Simulation summary

crystal & space group & method & fall of the electrons' velocity between the field of its maximum and twice that field [%] & maximum drift velocity of electrons [10⁷ cm/s] & field at which electrons reach 90% of their maximum velocity [kV/cm] & electron mobility along the field by Monte Carlo [cm²/(V s)] & mean energy of electrons at 100 kV/cm [eV] & mean velocity of electrons over their first 50 nm at 100 kV/cm [10⁷ cm/s] \\
\hline
Li$_2$Cd$_3$GeTe$_3$Se$_2$S & P1 & ensemble Monte Carlo (on r2SCAN's valleys corrected by HSE06) & 14 & 0.97 & 73 & 170 & 0.165 & 1.03 \\